Simulation summary

HfS2 on WSTe by r2SCAN+rVV10 with HSE06 band edges (remark: unreliable, as it has next to no gap) => electron barrier from the lower sheet into the upper -1.33 eV
RhZn$_2$Ga [P6$_3$/mmc] by PET-OMat-S (machine-learned potential) => elastic constant C44 34.18 GPa, Poisson's ratio (Hill average) 0.351, longitudinal speed of sound in a polycrystal 4.449 km/s, transverse speed of sound in a polycrystal 2.129 km/s, elastic Debye temperature 284.8 K
C$_{32}$H$_{28}$N$_4$NiO$_8$ [P$\bar{1}$] by r2SCAN+rVV10 => elastic constant (C11) 19.0 GPa, elastic constant (C12) 20.5 GPa, elastic constant (C13) 9.4 GPa, elastic constant (C22) 61.8 GPa, elastic constant (C23) 19.5 GPa, elastic constant (C33) 22.0 GPa
NiW3(PO4)6 [P1] by r2SCAN+U => shear modulus 41.5 GPa, Young's modulus 101 GPa, Poisson ratio 0.22, density 4.24 g/cm³, hydrostatic bulk modulus 58.4 GPa, universal anisotropy index 1.1
GaTaOBr$_4$ [C2] by r2SCAN+rVV10 shifted to the HSE06 gap => refractive index at long wavelengths 2.36, electronic permittivity 5.59, refractive index at 589 nm 2.63, birefringence at long wavelengths 0.254, birefringence at 589 nm 0.495, onset of direct absorption at 1 per μm 2.39 eV
SbSiSe$_3$ [R$\bar{3}$], (0001) facet, 3 Se termination above Si, from the bulk band edges by DFT-HSE06 => surface ionization energy 5.25 eV
YCuTe$_2$ [P2/m] by r2SCAN+rVV10 => elastic constant (C46) 8.8 GPa
HgCdSi$_2$As$_4$ [I$\bar{4}$], (100) facet by DFT-r2SCAN => surface energy 0.73 J/m2